First-principles data

α-MnTe by a calculation of effective masses (r2SCAN on HSE06's structure, without spin-orbit coupling) -> electron mass in the lightest direction 0.60 mₑ, electron mass in the heaviest direction 1.66 mₑ, density-of-states mass of the electrons 3.95 mₑ, electrons' distance to the next band at their edge 1.13 eV, electrons' least distance to the next band, among the states near their edge 0.73 eV, mean hole mass 0.30 mₑ; vs experiment: hole mass = 0.3 m_e (hexagonal, single crystal, 6e+18 carriers per cm³, 100 K, p-type, from thermopower and resistivity)
bismuth copper mercury sulfide BiCuHgS3 in Pc by r2SCAN+rVV10 -> electron mass in the lightest direction 0.12 mₑ, electron mass in the heaviest direction 1.13 mₑ, density-of-states mass of the electrons 0.24 mₑ, electrons' distance to the next band at their edge 0.97 eV, electrons' least distance to the next band, among the states near their edge 0.88 eV, hole mass in the lightest direction 1.12 mₑ
silver yttrium bismuth sulfide Ag2YBiS4 in R-3m by GGA-PBE -> electron mass in the lightest direction 0.155 mₑ, electron mass in the heaviest direction 0.747 mₑ, density-of-states mass of the electrons 0.245 mₑ, electrons' distance to the next band at their edge 1.46 eV, hole mass in the lightest direction 0.535 mₑ, hole mass in the heaviest direction 0.832 mₑ
NaBiBr2F2 in Pmma by PBE+D3 -> electron mass in the lightest direction 0.65 mₑ, electron mass in the heaviest direction 3.53 mₑ, density-of-states mass of the electrons 1.81 mₑ, electrons' distance to the next band at their edge 1.18 eV, electrons' least distance to the next band, among the states near their edge 0.89 eV, hole mass in the lightest direction 1.64 mₑ
indium chromium oxide In5Cr3O12 in I213 by a calculation of effective masses (r2SCAN on HSE06's structure, without spin-orbit coupling) -> electron mass in the lightest direction 0.34 mₑ, electron mass in the heaviest direction 0.34 mₑ, density-of-states mass of the electrons 0.21 mₑ, electrons' distance to the next band at their edge 1.24 eV, electrons' least distance to the next band, among the states near their edge 1.13 eV, distance from the electrons' edge to the other spin's 0.11 eV
silver gold bromide AgAuBr2 in Pccm by a calculation of effective masses (r2SCAN on HSE06+D3's structure, without spin-orbit coupling) -> electron mass in the lightest direction 0.31 mₑ, electron mass in the heaviest direction 0.84 mₑ, density-of-states mass of the electrons 0.45 mₑ, electrons' distance to the next band at their edge 1.06 eV, electrons' least distance to the next band, among the states near their edge 0.85 eV, mean hole mass 0.49 mₑ
GeO2 in I-4m2 by a calculation of effective masses (r2SCAN on HSE06's structure, without spin-orbit coupling) -> electron mass in the lightest direction 0.52 mₑ, electron mass in the heaviest direction 0.53 mₑ, density-of-states mass of the electrons 0.52 mₑ, electrons' distance to the next band at their edge 3.29 eV, electrons' least distance to the next band, among the states near their edge 3.00 eV, mean hole mass 20.18 mₑ